## AuTl₃Bi (No. 136)
DFT-r2SCAN results
conventional cell volume (Z = 4): 584.8 Å³

## SrCu₃Ag₂ (No. 191)
DFT-r2SCAN results
conventional cell volume (Z = 1): 108.3 Å³

## TbFeO₃ (No. 62)
r2SCAN+D3 results
conventional cell volume: 223.6 Å³
number of formula units Z: 4
volume per atom: 11.18 Å³

## Fe₃CoS₄ (No. 121)
r2SCAN+D3(BJ) results
conventional cell volume: 250.0 Å³
number of atoms in the cell: 16